Computed values

According to HSE06, AuTa4 in I4/m has a cell volume V of 179.0 Å³ and a number of formula units Z of 2.
At the PBEsol level, La2Cu2AlInGa4 in Pmm2 shows a cell volume V of 193.9 Å³ and a number of atoms in the cell of 10.
According to LDA, C40 vanadium disilicide in P6422 has a cell volume V (Z = 3) of 109.5 Å³ and a volume per atom of 12.17 Å³.
According to r2SCAN, Ni4Pt3 in Immm has a cell volume V (Z = 2) of 178.8 Å³ and a volume per atom of 12.77 Å³.
At the r2SCAN level, Cs2PtF4Cl2 in I4/mmm shows a cell volume V of 410.1 Å³ and a number of atoms in the cell of 18.
At the rev-vdW-DF2 level, TlCuO2 in R-3m shows a cell volume V (hexagonal axes) of 188.3 Å³ and a number of atoms in the cell of 12.
At the r²SCAN+U level, GeW2O6 in Pbcn shows a cell volume V (36 atoms) of 385.9 Å³.
At the r2SCAN level, Ti12Ir2PtSi in Fm-3 shows a cell volume V (Z = 4) of 1004 Å³ and a volume per atom of 15.68 Å³.
At the r2SCAN level, Al2MgC2 in P-3m1 shows a cell volume V of 110.4 Å³ and a number of formula units Z of 2.
At the SCAN+rVV10 level, PbSn3Se2Te2 in Fmm2 shows a cell volume V (Z = 4) of 981.6 Å³.
According to PET-OMat-S (machine-learned potential), indium monoselenide in I4/mcm has a cell volume V of 462.7 Å³ and a number of formula units Z of 8.
At the HSE06 level, Be2CdTe3 in I4/mmm shows a cell volume V of 271.4 Å³ and a number of formula units Z of 2.
At the SevenNet-l3i5 (machine-learned potential) level, Cu2Li2NCl in Immm shows a cell volume V (24 atoms) of 384.1 Å³.
At the r2SCAN level, Ag2InSeS2 in Cc shows a cell volume V (24 atoms) of 598.5 Å³.
According to r2SCAN, spinel cobalt chromite in Fd-3m has a cell volume V of 574.6 Å³ and a number of atoms in the cell of 56.
According to PBE, face-centered cubic zinc has a cell volume V of 61.06 Å³ and a number of atoms in the cell of 4.
According to r2SCAN, NiYAs in P63/mmc has a cell volume V of 217.6 Å³, a number of formula units Z of 4 and a volume per atom of 18.13 Å³.
At the PET-OMat-S (machine-learned potential) level, V2In in I4/mmm shows a cell volume V of 97.56 Å³ and a number of formula units Z of 2.
At the PBEsol level, beta-quartz silica shows a cell volume V (9 atoms) of 124.2 Å³.
At the PBEsol level, AlScLa2N4 in R3m shows a cell volume V (hexagonal axes, 24 atoms) of 327.9 Å³.
According to MACE-MPA-0 (machine-learned potential), AgLaMg4 in P4/mmm has a cell volume V of 145.3 Å³, a number of atoms in the cell of 6 and a volume per atom of 24.22 Å³.
At the HSE06 level, NdNbO4 in C2/c shows a cell volume V (24 atoms) of 319.9 Å³.
According to HSE06, Al11Lu5Cs16O32 in P1 has a cell volume V of 1195 Å³ and a number of formula units Z of 1.
According to r²SCANh, potassium hexahydridoplatinate in Fm-3m has a cell volume V (36 atoms) of 533.5 Å³.